- beta-H₂Mg (Pa-3): PET-MAD-S 1.6 (machine-learned potential) unit cell volume 109.6 Å³, number of formula units Z 4